The complex formed by Mg at the B position and C at the B position in h-boron nitride (P6₃/mmc) was studied in DFT-HSE06 (remark: C_B–Mg_B(-2) has rearranged away from the named sites), where its metastable ε(−2/−1) − Ev equals 4.80 eV and its metastable Ec − ε(−2/−1) equals 0.75 eV. Within DFT-HSE06, the complex formed by a N interstitial and a substitutional As atom in silicon-I is found to have a metastable ε(+1/+2) − Ev of 0.23 eV, a metastable Ec − ε(+1/+2) of 0.92 eV, a metastable ε(0/+1) − Ev of 0.10 eV and a metastable Ec − ε(0/+1) of 1.05 eV. Within PBE0, Si on Hf's site next to Y on Hf's site in HfO2 (Pca21) is found to have a metastable ε(−2/−1) − Ev of 5.65 eV and a metastable ε(−3/−2) − Ev of 5.60 eV. Within DFT-r2SCAN, Ga on Sb's site next to a vacancy of Sb in zinc-blende GaSb (F-43m) (remark: Ga_Sb–v_Sb(-3) can rearrange into a lower defect; the host may rearrange around Ga_Sb–v_Sb(-3); Ga_Sb–v_Sb can rearrange into a lower defect) is found to have a metastable ε(−3/−2) − Ev of 0.33 eV. Within DFT-HSE06, the complex formed by a vacancy on the O sublattice and F at the O position in θ-aluminum oxide (C2/m) is found to have a metastable ε(+2/+3) − Ev of 3.29 eV, a metastable Ec − ε(+2/+3) of 3.28 eV, a metastable ε(+1/+2) − Ev of 2.33 eV and a metastable Ec − ε(+1/+2) of 4.23 eV. The complex formed by a H interstitial and Zr at the Y position in cubic yttria was studied in DFT-r2SCAN, where its metastable ε(+1/+2) − Ev equals 3.87 eV and its metastable ε(0/+1) − Ev equals 0.90 eV. Sn on Zn's site next to Sn on Zn's site in wurtzite ZnO (P63mc) was studied in DFT-r2SCAN (remark: Sn_Zn–Sn_Zn(+4) may not be converged), where its metastable ε(+3/+4) − Ev equals 0.52 eV. Ga vacancy in InGaZnO4 (P2/m) (an ordered alloy) was studied in DFT-HSE06 (remark: the host may rearrange around v_Ga(0); v_Ga can rearrange into a lower defect), where its metastable ε(−1/0) − Ev equals 1.85 eV and its metastable Ec − ε(−1/0) equals 1.13 eV. The complex formed by a H interstitial and a vacancy on the F sublattice in cubic calcium fluoride was studied in DFT-r2SCAN, where its metastable ε(+1/+2) − Ev equals 4.63 eV. The complex formed by a vacancy on the O sublattice and F at the O position in rutile titania (P4₂/mnm) was studied in DFT-HSE06 (remark: sensitive to the host's soft mode; F_O–v_O(+3) may not be converged), where its metastable ε(+2/+3) − Ev equals 3.20 eV and its metastable Ec − ε(+2/+3) equals 0.18 eV.